Crystal	Symmetry	Theory	Result
Ho5Si3B	P63/mcm	r²SCAN	5d-projected local density of states at the Fermi level per eV per holmium atom 0.80; 3p-projected local density of states at the Fermi level per eV per silicon atom 0.40; 2p-projected local density of states at the Fermi level per eV per boron atom 1.06
La6Bi3Te2Se	C2/m	r2SCAN+rVV10	4p-projected local density of states at the Fermi level per eV per selenium atom 0.043
BaNi2	P21/m	r2SCAN+rVV10	5d-projected local density of states at the Fermi level per eV per barium atom 0.52; 3d-projected local density of states at the Fermi level per eV per nickel atom 0.86
LaMg2AuGa	I4mm	r²SCAN	5d-projected local density of states at the Fermi level per eV per lanthanum atom 1.14; 4f-projected local density of states at the Fermi level per eV per lanthanum atom 0.11; 5d-projected local density of states at the Fermi level per eV per gold atom 0.078; 4s-projected local density of states at the Fermi level per eV per gallium atom 0.035; 4p-projected local density of states at the Fermi level per eV per gallium atom 0.87
Ti3WCo2	P4/mmm, #123	r²SCAN	3d-projected local density of states at the Fermi level per eV per titanium atom 0.67; 5d-projected local density of states at the Fermi level per eV per tungsten atom 0.90; 3d-projected local density of states at the Fermi level per eV per cobalt atom 0.29
Ti6Fe5Zn	Immm, #71	r²SCAN	3d-projected local density of states at the Fermi level per eV per titanium atom 0.46; 3d-projected local density of states at the Fermi level per eV per iron atom 0.60; 3d-projected local density of states at the Fermi level per eV per zinc atom 0.024
Ir4SiP	P4/mmm	r²SCAN	5d-projected local density of states at the Fermi level per eV per iridium atom 0.70; 3p-projected local density of states at the Fermi level per eV per silicon atom 0.21; 3p-projected local density of states at the Fermi level per eV per phosphorus atom 0.14
Sr3In2Sn	Cmmm, #65	r²SCAN	4d-projected local density of states at the Fermi level per eV per strontium atom 0.18; 5s-projected local density of states at the Fermi level per eV per indium atom 0.047; 5p-projected local density of states at the Fermi level per eV per indium atom 0.32; 5s-projected local density of states at the Fermi level per eV per tin atom 0.028; 5p-projected local density of states at the Fermi level per eV per tin atom 0.42
RbAg2HfBr8	P-1	r2SCAN+rVV10	4d-projected local density of states at the Fermi level per eV per silver atom 0.31; 5d-projected local density of states at the Fermi level per eV per hafnium atom 0.010; 4p-projected local density of states at the Fermi level per eV per bromine atom 0.20
Pb2NiUS5	Cmc21, #36	r²SCAN	6s-projected local density of states at the Fermi level per eV per lead atom 0.004; 6p-projected local density of states at the Fermi level per eV per lead atom 0.048; 3d-projected local density of states at the Fermi level per eV per nickel atom 1.63; 6d-projected local density of states at the Fermi level per eV per uranium atom 0.11; 5f-projected local density of states at the Fermi level per eV per uranium atom 1.04; 3p-projected local density of states at the Fermi level per eV per sulfur atom 0.099
Nb3RuIr2	Cmmm, #65	r²SCAN	4d-projected local density of states at the Fermi level per eV per niobium atom 0.98; 4d-projected local density of states at the Fermi level per eV per ruthenium atom 0.69; 5d-projected local density of states at the Fermi level per eV per iridium atom 0.47
Ti2SiAs3	P-4m2, #115	r²SCAN	3d-projected local density of states at the Fermi level per eV per titanium atom 0.51; 3p-projected local density of states at the Fermi level per eV per silicon atom 0.10; 4s-projected local density of states at the Fermi level per eV per arsenic atom 0.018; 4p-projected local density of states at the Fermi level per eV per arsenic atom 0.16
Mg9Si5	R-3c, #167	r²SCAN	3p-projected local density of states at the Fermi level per eV per silicon atom 0.044
Nb2NiS4	C2/m, #12	r²SCAN	3d-projected local density of states at the Fermi level per eV per nickel atom 0.52; 4d-projected local density of states at the Fermi level per eV per niobium atom 1.09; 3p-projected local density of states at the Fermi level per eV per sulfur atom 0.14
BaZn2	C2/c	r²SCAN	5d-projected local density of states at the Fermi level per eV per barium atom 0.88; 3d-projected local density of states at the Fermi level per eV per zinc atom 0.005
ScHf2Ru3	P4/mmm, #123	r²SCAN	3d-projected local density of states at the Fermi level per eV per scandium atom 0.27; 5d-projected local density of states at the Fermi level per eV per hafnium atom 0.21; 4d-projected local density of states at the Fermi level per eV per ruthenium atom 0.19
Pd8Pt2Cu	C2/m	r²SCAN	4d-projected local density of states at the Fermi level per eV per palladium atom 1.37; 5d-projected local density of states at the Fermi level per eV per platinum atom 1.59; 3d-projected local density of states at the Fermi level per eV per copper atom 0.41
V12Ge3As	Pmmm, #47	r²SCAN	3d-projected local density of states at the Fermi level per eV per vanadium atom 1.55; 4s-projected local density of states at the Fermi level per eV per germanium atom 0.015; 4p-projected local density of states at the Fermi level per eV per germanium atom 0.17; 4s-projected local density of states at the Fermi level per eV per arsenic atom 0.011; 4p-projected local density of states at the Fermi level per eV per arsenic atom 0.088
AcCmN2	R-3m, #166	r²SCAN	6d-projected local density of states at the Fermi level per eV per actinium atom 0.015; 5f-projected local density of states at the Fermi level per eV per actinium atom 0.014; Cm 6d PDOS at EF (states/eV/Cm atom) 0.013; Cm 5f PDOS at EF (states/eV/Cm atom) 0.030; 2p-projected local density of states at the Fermi level per eV per nitrogen atom 0.051
SrAu2P	I-4m2, #119	r²SCAN	4d-projected local density of states at the Fermi level per eV per strontium atom 0.54; 5d-projected local density of states at the Fermi level per eV per gold atom 0.12; 3p-projected local density of states at the Fermi level per eV per phosphorus atom 0.49
CaY3Ru2	P4/mmm, #123	r²SCAN	3d-projected local density of states at the Fermi level per eV per calcium atom 0.60; 4d-projected local density of states at the Fermi level per eV per yttrium atom 0.47; 4d-projected local density of states at the Fermi level per eV per ruthenium atom 0.34
Ti3V2Mo3	Immm, #71	r²SCAN	3d-projected local density of states at the Fermi level per eV per titanium atom 1.21; 3d-projected local density of states at the Fermi level per eV per vanadium atom 1.41; 4d-projected local density of states at the Fermi level per eV per molybdenum atom 0.82
Ca2LaRhPt2Pb3	Amm2, #38	r²SCAN	6p-projected local density of states at the Fermi level per eV per lead atom 0.77
Mg3In4Sn	C2/m	r²SCAN	5s-projected local density of states at the Fermi level per eV per indium atom 0.10; 5p-projected local density of states at the Fermi level per eV per indium atom 0.49; 5s-projected local density of states at the Fermi level per eV per tin atom 0.070; 5p-projected local density of states at the Fermi level per eV per tin atom 0.59
Ga2Al	C2/m, #12	r²SCAN	4s-projected local density of states at the Fermi level per eV per gallium atom 0.079; 4p-projected local density of states at the Fermi level per eV per gallium atom 0.26; 3p-projected local density of states at the Fermi level per eV per aluminum atom 0.17
In12Ga7Sn	R-3, #148	r²SCAN	5s-projected local density of states at the Fermi level per eV per indium atom 0.13; 5p-projected local density of states at the Fermi level per eV per indium atom 0.28; 4s-projected local density of states at the Fermi level per eV per gallium atom 0.099; 4p-projected local density of states at the Fermi level per eV per gallium atom 0.36; 5s-projected local density of states at the Fermi level per eV per tin atom 0.085; 5p-projected local density of states at the Fermi level per eV per tin atom 0.27
Ni3Pt	Pmmm	r²SCAN	3d-projected local density of states at the Fermi level per eV per nickel atom 1.33; 5d-projected local density of states at the Fermi level per eV per platinum atom 0.51
Ti3NiBi	P21/m, #11	r²SCAN	3d-projected local density of states at the Fermi level per eV per titanium atom 0.73; 3d-projected local density of states at the Fermi level per eV per nickel atom 0.27; 6s-projected local density of states at the Fermi level per eV per bismuth atom 0.010; 6p-projected local density of states at the Fermi level per eV per bismuth atom 0.10
La2NiGa4Sn2	I4/mmm, #139	r²SCAN	5d-projected local density of states at the Fermi level per eV per lanthanum atom 0.43; 4f-projected local density of states at the Fermi level per eV per lanthanum atom 0.14; 3d-projected local density of states at the Fermi level per eV per nickel atom 0.63; 4s-projected local density of states at the Fermi level per eV per gallium atom 0.094; 4p-projected local density of states at the Fermi level per eV per gallium atom 0.21; 5s-projected local density of states at the Fermi level per eV per tin atom 0.064
Y2ScGa2	P4/mbm, #127	r²SCAN	4d-projected local density of states at the Fermi level per eV per yttrium atom 0.75; 3d-projected local density of states at the Fermi level per eV per scandium atom 0.82; 4s-projected local density of states at the Fermi level per eV per gallium atom 0.004; 4p-projected local density of states at the Fermi level per eV per gallium atom 0.36
Ba2Pt	Fm-3m, #225	r²SCAN	5d-projected local density of states at the Fermi level per eV per barium atom 0.58; 5d-projected local density of states at the Fermi level per eV per platinum atom 0.082
LaYMgZn	F-43m	r²SCAN	5d-projected local density of states at the Fermi level per eV per lanthanum atom 1.70; 4f-projected local density of states at the Fermi level per eV per lanthanum atom 0.17; 4d-projected local density of states at the Fermi level per eV per yttrium atom 1.51; 3d-projected local density of states at the Fermi level per eV per zinc atom 0.020